DFT results

* InAl$_{3}$Sb$_{2}$P$_{2}$ [P3m1, No. 156]: HSE06 (remark: without LO-TO splitting) highest-frequency Γ mode without LO–TO splitting 441 cm⁻¹
* ThCr$_{2}$B$_{6}$ [Immm, No. 71]: r²SCAN per-atom electron population of the occupied Th(6d) states 2.4, centre of gravity of the occupied Th 6d states with respect to the Fermi energy -4.29 eV, per-atom electron population of the occupied Th(5f) states 0.8, centre of gravity of the occupied Th 5f states with respect to the Fermi energy -1.88 eV, per-atom electron population of the occupied Cr(3d) states 5.1, centre of gravity of the occupied Cr 3d states with respect to the Fermi energy -2.72 eV